First-principles data

## C20H16Br2 (space group P-1)
r2SCAN+rVV10 results
cell volume V (Z = 1): 386.1 Å³
volume per atom: 10.16 Å³

## Co2NiCu3Sn6 (space group R-3, No. 148)
SOGGA results
unit cell volume (hexagonal axes, Z = 3): 616.8 Å³

## CsRbMg2Bi2 (space group P4mm)
HSE06 results
unit-cell volume: 225.9 Å³
number of formula units Z: 1

## Hf2TiWO8 (space group Pmmm)
MACE-MPA-0 (machine-learned potential) results
volume of the unit cell: 147.0 Å³
number of formula units Z: 1
volume per atom: 12.25 Å³

## Rb5CoSe4 (space group Cmc2_1, No. 36)
r2SCAN+rVV10 results
unit-cell volume: 1513 Å³
number of formula units Z: 4
volume per atom: 37.83 Å³

## ZrNiGe (space group R3m, No. 160)
PBE results
unit cell volume (hexagonal axes, Z = 9): 446.0 Å³
volume per atom: 16.52 Å³

## MgV2O6 (space group C2/m, No. 12)
CHGNet 0.3.0 (machine-learned potential) results
conventional cell volume: 249.8 Å³
number of atoms in the cell: 18

## InOsO4 (space group Pnc2, No. 30)
r²SCAN results
unit-cell volume: 140.4 Å³
number of atoms in the cell: 12

## Cs2NiAs2 (space group Cmcm, No. 63)
r2SCAN+rVV10 results
volume of the unit cell: 623.8 Å³
number of formula units Z: 4

## HfTaNbAu (space group F-43m)
HSEsol+SOC results
volume of the conventional unit cell: 285.2 Å³
number of atoms in the cell: 16

## Mg4S2SeTe (space group P3m1, No. 156)
PBEsol results
volume of the conventional unit cell: 206.6 Å³
number of formula units Z: 1

## Sr2PtGeN (space group P2_1/m, No. 11)
r²SCAN results
unit cell volume (10 atoms): 231.0 Å³
volume per atom: 23.10 Å³

## FeCoNi2 (space group Cm, No. 8)
MEAM (force field) results
unit-cell volume: 90.15 Å³
number of atoms in the cell: 8
volume per atom: 11.27 Å³

## PbV2SnO7 (space group Ima2)
PBE+U results
volume of the unit cell (44 atoms): 550.4 Å³

## WMo2Ru3 (space group P-6m2, No. 187)
PBEsol results
conventional cell volume: 86.29 Å³
number of formula units Z: 1
volume per atom: 14.38 Å³

## Co3Ge2 (space group P-6m2)
r²SCAN results
unit cell volume: 64.10 Å³
number of atoms in the cell: 5